First-principles data

PET-OMat-S (machine-learned potential) predicts that ZrTaSiGe (space group Pmn21) has a unit cell volume of 142.4 Å³ and a number of formula units Z of 2.
GGA-PBE predicts that tetragonal ordered CaCd$_{0.5}$Zn$_{0.5}$O$_{2}$ (space group No. 123) has a volume of the unit cell of 105.0 Å³, a number of atoms in the cell of 8 and a volume per atom of 13.13 Å³.
r2SCAN meta-GGA gives hexagonal Sc$_{4}$Fe$_{3}$Co$_{5}$ (space group No. 187) a unit cell volume of 170.0 Å³ and a number of atoms in the cell of 12.
r2SCAN+U predicts that CuSc2B4O10 (space group P21/c) has a unit cell volume (34 atoms) of 284.9 Å³.
r2SCAN meta-GGA gives cubic Mn$_{2}$CoPd (space group No. 225) a conventional cell volume of 215.4 Å³, a number of atoms in the cell of 16 and a volume per atom of 13.46 Å³.
HSE06 hybrid DFT predicts that B2 titanium aluminide has a volume of the unit cell of 31.64 Å³ and a number of formula units Z of 1.
MS-B86bl gives Ta4AuHgC2 (space group P-6m2) a unit cell volume of 119.6 Å³ and a number of atoms in the cell of 8.
PET-OMAD-S (machine-learned potential) gives orthorhombic ordered InP$_{0.5}$As$_{0.5}$ (space group No. 31) a cell volume V (8 atoms) of 214.2 Å³.
r2SCAN meta-GGA gives tetragonal RbZn$_{4}$P$_{3}$ (space group No. 123) a unit cell volume (8 atoms) of 165.0 Å³.
GGA-PBEsol predicts that Ga4AlAs5 (space group Cm) (remark: doubtful: it relaxed to a cell whose proportions differ from the given one's by over 8%) has a unit cell volume of 460.3 Å³ and a number of formula units Z of 2.
r2SCAN meta-GGA predicts that AlHfO3F (space group Pc) has a cell volume of 130.1 Å³, a number of atoms in the cell of 12 and a volume per atom of 10.84 Å³.
r2SCAN+SOC gives monoclinic CsNa$_{2}$SbSeS$_{3}$ (space group No. 8) a unit cell volume of 494.7 Å³, a number of formula units Z of 2 and a volume per atom of 30.92 Å³.
r2SCAN meta-GGA predicts that NaCo4B4 (space group P42/n) has a unit cell volume of 175.3 Å³ and a number of atoms in the cell of 18.
r2SCAN-L gives tetragonal LaRhNiP$_{2}$ (space group No. 119) a volume of the unit cell (10 atoms) of 163.2 Å³.
MACE-MPA-0 (machine-learned potential) predicts that monoclinic Ag$_{2}$CrGaO$_{4}$ (space group No. 12) has a volume of the conventional unit cell (Z = 2) of 202.1 Å³.
r2SCAN meta-GGA gives orthorhombic Au$_{2}$CdSiSe$_{4}$ (space group No. 31) a volume of the conventional unit cell (Z = 2) of 412.4 Å³.
r2SCAN meta-GGA gives monoclinic AgAlTe$_{2}$O$_{8}$ (space group No. 13) a unit cell volume (Z = 2) of 278.9 Å³.
r2SCAN+D3(BJ) predicts that 2H-SnS2 (space group P-3m1) has a volume of the conventional unit cell of 68.90 Å³ and a number of formula units Z of 1.
MACE-MPA-0 (machine-learned potential) gives tetragonal RuAgCu$_{2}$ (space group No. 119) a unit-cell volume of 112.5 Å³, a number of formula units Z of 2 and a volume per atom of 14.06 Å³.
r2SCAN+D3(BJ) gives TaSn2S3Se3 (space group Cm) a unit cell volume of 431.7 Å³ and a number of formula units Z of 2.
GGA-PBEsol predicts that monoclinic ordered Ba$_{0.5}$Sr$_{0.5}$TiO$_{3}$ (space group No. 8) has a volume of the conventional unit cell of 246.8 Å³ and a number of atoms in the cell of 20.
HSE06 hybrid DFT gives B2 MnPd (space group No. 221) (remark: not the ground state) a cell volume V (Z = 1) of 31.29 Å³.
r2SCAN+U gives CuV6O15 (space group P1) a unit cell volume of 524.0 Å³ and a number of formula units Z of 2.
GAM predicts that hexagonal CaSb (space group No. 194) has a unit cell volume of 137.5 Å³, a number of atoms in the cell of 4 and a volume per atom of 34.36 Å³.
GFN1-xTB (tight binding) predicts that hexagonal WS$_{3}$ (tungsten trisulfide) (space group No. 191) has a volume of the unit cell (12 atoms) of 331.6 Å³.
r2SCAN+D3(BJ)-ATM gives orthorhombic ordered Ge$_{0.25}$Si$_{0.75}$O$_{2}$ (space group No. 65) a unit cell volume of 194.7 Å³ and a number of atoms in the cell of 24.
r2SCAN meta-GGA predicts that tetragonal Zr$_{2}$Zn$_{2}$Al (space group No. 139) has a conventional cell volume (Z = 2) of 177.4 Å³ and a volume per atom of 17.74 Å³.
DFT-LDA gives cubic TiCu$_{2}$Ga (space group No. 225) a unit cell volume of 201.7 Å³, a number of atoms in the cell of 16 and a volume per atom of 12.60 Å³.
r2SCAN meta-GGA predicts that rhombohedral ordered Mg$_{0.5}$Hg$_{0.5}$BeTe$_{2}$ (space group No. 160) has a cell volume (hexagonal axes, 24 atoms) of 680.1 Å³ and a volume per atom of 28.34 Å³.
r2SCAN meta-GGA gives orthorhombic IrGe$_{2}$ (space group No. 58) a unit cell volume of 102.8 Å³ and a number of formula units Z of 2.
GGA-PBEsol gives RbNa9Pt14Cu5Au (space group C2/m) a volume of the unit cell of 2054 Å³ and a number of formula units Z of 4.
GGA-PBEsol predicts that tetragonal Li$_{2}$YbLuF$_{8}$ (space group No. 82) has a volume of the unit cell of 272.6 Å³ and a number of formula units Z of 2.